DFT results

ZrGeTeSe$_3$ (No. 36) by HSE06 + spin-orbit coupling => undoped Seebeck coefficient with scattering by density of states (600 K) 378 μV/K, undoped Seebeck coefficient with scattering by density of states (900 K) 289 μV/K
Pt$_7$MgCa$_2$P$_3$ (No. 119), neutral antisite Pt on the P sublattice (PtP) (4-fold site), pure-element reservoirs, 26-atom supercell by HSE06 (remark: doubtful: it includes the strain energy of another functional's geometry) => formation energy 2.9 eV
MgH2P2O6·4H2O (P-1) by r2SCAN+rVV10 => vibrational free energy (50 K) 184 meV/atom, vibrational free energy (100 K) 182 meV/atom, vibrational free energy (200 K) 176 meV/atom, vibrational free energy (298 K) 166 meV/atom, vibrational free energy (600 K) 108 meV/atom, vibrational free energy (1000 K) -11 meV/atom
PtI$_2$Br$_2$ (No. 10) by r2SCAN+D3(BJ) => lowest optical phonon at the zone centre (negative if imaginary) 45.52 cm⁻¹
RuNb$_2$Ta$_3$ (No. 74) by r2SCAN => states at the Fermi level per eV per atom of its element (Ta 5d) 0.61, states at the Fermi level per eV per atom of its element (Nb 4d) 0.87, states at the Fermi level per eV per atom of its element (Ru 4d) 0.37
Pt12AgZn3 (P4/mmm) by r2SCAN => resistivity times mean free path along worst axis 9.67 ×10⁻¹⁶ Ω m²
Ga$_7$In$_2$BN$_{10}$ (No. 1) by r2SCAN => volume 11 Å³ per atom
C9H10ClNO3 (Cc) by r2SCAN+rVV10 (remark: elastically unstable) => elastic constant (C46) -2.8 GPa